Calculated properties

Formula & Symmetry & Method & Colour CIELAB (L*) & Colour CIELAB (a*) & Colour CIELAB (b*) & Colour CIELAB (C*) \\
\hline
YAu$_8$Ga$_2$ & C2/m, #12 & r2SCAN & 85 & 0.00 & 4 & 4 \\
La$_2$Cu$_4$InGe$_3$ & P$\bar{4}$m2, #115 & r2SCAN & 76 & -1 & 3 & 3 \\
CaNiRuGa$_2$ & I$\bar{4}$m2, #119 & r2SCAN & 78 & 0.00 & 5 & 5 \\
tungsten digermanide & I4/mmm, #139 & r2SCAN & 80 & 1 & -2 & 2 \\
SrAu$_2$In$_4$ & Cmmm, #65 & r2SCAN & 90 & 0.00 & 0.00 & 0.00 \\
HfRh$_5$Si & P4/mmm, #123 & r2SCAN & 77 & 5 & -5 & 7 \\
Ca$_2$Pt$_3$CuAl$_4$ & P$\bar{4}$m2, #115 & r2SCAN & 87 & 1 & 3 & 4 \\
La3Ni3Si & C2/m & r2SCAN & 79 & 0.00 & 1 & 1 \\
Y$_{12}$Pd$_6$Bi & Im$\bar{3}$, #204 & r2SCAN & 76 & 1 & 0.00 & 1 \\
MnRuRhAl & F$\bar{4}$3m, #216 & r2SCAN & 78 & 1 & 3 & 4 \\
CaPdSi$_2$ & Immm, #71 & r2SCAN & 76 & -1 & 3 & 3 \\
Y$_2$Au$_6$In & P$\bar{3}$m1, #164 & r2SCAN & 86 & -4 & 9 & 10 \\
SrLaIr$_2$Ge$_4$ & Amm2, #38 & r2SCAN & 74 & 3 & 7 & 7 \\
ThMgHg & P-62m & r2SCAN & 85 & 1 & 5 & 6 \\
Ba$_3$Mg$_7$Zn$_2$ & R$\bar{3}$m, #166 & r2SCAN & 83 & 0.00 & 1 & 1 \\
BaPd$_6$Au$_6$ & Immm, #71 & r2SCAN & 77 & 2 & 6 & 6 \\